Computed values

D022 vanadium trialuminide by DFT-r2SCAN => unit cell volume 115.3 Å³, number of atoms in the cell 8
GaTaO4 (Cmmm) by DFT-r2SCAN => cell volume V 130.6 Å³, number of atoms in the cell 12
cubic Zr3MnO (Pm-3m, #221) by PET-OMat-S (machine-learned potential) => volume of the unit cell 90.53 Å³, number of formula units Z 1
LaRhP (P63/mmc) by DFT-PBEsol => volume of the unit cell 119.9 Å³, number of atoms in the cell 6
tetragonal CdPbSSe (I-4m2, #119) by DFT-PBEsol => volume of the conventional unit cell (Z = 4) 387.4 Å³
tetragonal K2MgBr2I2 (I4/mmm, #139) by DFT (LDA) => unit cell volume (Z = 2) 453.6 Å³
YMg4Co (Pmma) by DFT-r2SCAN => conventional cell volume (Z = 2) 260.0 Å³
Sr2Ag3In (Cm) by r²SCAN+rVV10 => unit cell volume (12 atoms) 311.9 Å³
rhombohedral indium(III) oxide (R3m, #160) by PBE+D3 => unit-cell volume (hexagonal axes) 209.6 Å³, number of atoms in the cell 15, volume per atom 13.98 Å³
cubic tellurium (Pm-3m, #221) by DFT-PBEsol => cell volume (1 atom) 30.98 Å³, volume per atom 30.98 Å³
tetragonal MgPdZn2 (I4/mmm, #139) by r²SCAN-L => volume of the unit cell (8 atoms) 120.1 Å³
ScIn3O6 (P-6m2) by DFT-HSE06 => volume of the conventional unit cell 131.1 Å³, number of formula units Z 1
Ti2NbIr9 (P-3m1) by DFT (LDA) => conventional cell volume (12 atoms) 168.2 Å³
tetragonal HfZr2TiO8 (I-4, #82) by DFT-PBEsol => cell volume (24 atoms) 260.1 Å³
trigonal In3Al3P2Sb4 (P3m1, #156) by r²SCAN+SOC => cell volume V 348.3 Å³, number of formula units Z 1, volume per atom 29.03 Å³
orthorhombic SrSnO3 (Pnma) by DFT-HSE06 => cell volume 263.8 Å³, number of atoms in the cell 20